Simulation summary

[r²SCAN+rVV10] monoclinic CaScSe4Sr2 [No. 10]: energy above hull (E_hull) = 68 meV/atom, E_coh per atom = 4.82 eV atom⁻¹, density of states at the Fermi level = 0.31 per eV per atom, Sommerfeld parameter γ from the bare DOS at E_F = 5.92 mJ/(mol K²), D_calc = 4.58 g/cc
[r²SCAN] monoclinic Cu2Ga2Pd [No. 12]: energy above hull (E_hull) = 64 meV/atom, E_coh per atom = 3.78 eV atom⁻¹, density of states at the Fermi level = 0.25 per eV per atom, Sommerfeld parameter γ from the bare DOS at E_F = 2.95 mJ/(mol K²), D_calc = 9.21 g/cc
[r²SCAN+rVV10] PtV2S6 [C2/m]: energy above hull (E_hull) = 50 meV/atom, E_coh per atom = 4.64 eV atom⁻¹, density of states at the Fermi level = 0.18 per eV per atom, Sommerfeld parameter γ from the bare DOS at E_F = 3.87 mJ/(mol K²), D_calc = 5.01 g/cc, DFT+SOC formation energy = -0.809 eV atom⁻¹
[r²SCAN+U] TlBa2Cu2AmO7 [Pmm2]: energy above hull (E_hull) = 30 meV/atom, density of states at the Fermi level = 0.11 per eV per atom, Sommerfeld parameter γ from the bare DOS at E_F = 3.2 mJ/(mol K²), D_calc = 8.35 g/cc, DFT+SOC formation energy = -2.043 eV atom⁻¹
[r²SCAN+rVV10] monoclinic HgO4Tl8 [No. 12]: energy above hull (E_hull) = 58 meV/atom, E_coh per atom = 2.95 eV atom⁻¹, density of states at the Fermi level = 0.007 per eV per atom, Sommerfeld parameter γ from the bare DOS at E_F = 0.23 mJ/(mol K²), D_calc = 9.24 g/cc, DFT+SOC formation energy = -0.495 eV atom⁻¹
[r²SCAN] Fe3Co4Ga [P4/mmm]: energy above hull (E_hull) = 0.0 meV/atom, E_coh per atom = 4.71 eV atom⁻¹, density of states at the Fermi level = 0.17 per eV per atom, Sommerfeld parameter γ from the bare DOS at E_F = 3.20 mJ/(mol K²), D_calc = 8.56 g/cc
[r²SCAN] orthorhombic IrMg6Rh5 [No. 71]: energy above hull (E_hull) = 16 meV/atom, E_coh per atom = 4.16 eV atom⁻¹, density of states at the Fermi level = 0.48 per eV per atom, Sommerfeld parameter γ from the bare DOS at E_F = 13.7 mJ/(mol K²), D_calc = 8.00 g/cc, DFT+SOC formation energy = -0.432 eV atom⁻¹
[r²SCAN] orthorhombic Co6Fe6Y [No. 71]: energy above hull (E_hull) = 101 meV/atom, E_coh per atom = 4.75 eV atom⁻¹, density of states at the Fermi level = 0.64 per eV per atom, Sommerfeld parameter γ from the bare DOS at E_F = 19.5 mJ/(mol K²), D_calc = 7.85 g/cc
[r²SCAN] tetragonal Mo3NiRh4 [No. 139]: energy above hull (E_hull) = 45 meV/atom, E_coh per atom = 5.57 eV atom⁻¹, density of states at the Fermi level = 0.71 per eV per atom, Sommerfeld parameter γ from the bare DOS at E_F = 13.44 mJ/(mol K²), D_calc = 11.32 g/cc
[r²SCAN] hexagonal AsLaPd [No. 187]: energy above hull (E_hull) = 18 meV/atom, E_coh per atom = 5.01 eV atom⁻¹, density of states at the Fermi level = 0.26 per eV per atom, Sommerfeld parameter γ from the bare DOS at E_F = 1.86 mJ/(mol K²), D_calc = 7.87 g/cc
[r²SCAN] YNiSb [P63mc]: energy above hull (E_hull) = 72 meV/atom, E_coh per atom = 4.69 eV atom⁻¹, density of states at the Fermi level = 0.09 per eV per atom, Sommerfeld parameter γ from the bare DOS at E_F = 0.66 mJ/(mol K²), D_calc = 7.29 g/cc, DFT+SOC formation energy = -0.917 eV atom⁻¹
[r²SCAN] orthorhombic Al2CoY [No. 65]: energy above hull (E_hull) = 69 meV/atom, E_coh per atom = 4.45 eV atom⁻¹, density of states at the Fermi level = 0.39 per eV per atom, Sommerfeld parameter γ from the bare DOS at E_F = 3.68 mJ/(mol K²), D_calc = 4.55 g/cc
[r²SCAN+rVV10] monoclinic BiTe5Y6 [No. 12]: energy above hull (E_hull) = 25 meV/atom, E_coh per atom = 4.91 eV atom⁻¹, density of states at the Fermi level = 0.51 per eV per atom, Sommerfeld parameter γ from the bare DOS at E_F = 14.5 mJ/(mol K²), D_calc = 6.52 g/cc, DFT+SOC formation energy = -1.473 eV atom⁻¹
[r²SCAN] tetragonal Ag9Al2Sr [No. 141]: energy above hull (E_hull) = 19 meV/atom, E_coh per atom = 3.03 eV atom⁻¹, density of states at the Fermi level = 0.34 per eV per atom, Sommerfeld parameter γ from the bare DOS at E_F = 9.6 mJ/(mol K²), D_calc = 8.05 g/cc
[r²SCAN] orthorhombic FeSc3 [No. 63]: energy above hull (E_hull) = 80 meV/atom, E_coh per atom = 4.17 eV atom⁻¹, density of states at the Fermi level = 0.74 per eV per atom, Sommerfeld parameter γ from the bare DOS at E_F = 6.96 mJ/(mol K²), D_calc = 3.81 g/cc
[r²SCAN] trigonal Ag2Al3Zn4 [No. 156]: energy above hull (E_hull) = 94 meV/atom, E_coh per atom = 2.43 eV atom⁻¹, density of states at the Fermi level = 0.28 per eV per atom, Sommerfeld parameter γ from the bare DOS at E_F = 6.03 mJ/(mol K²), D_calc = 6.51 g/cc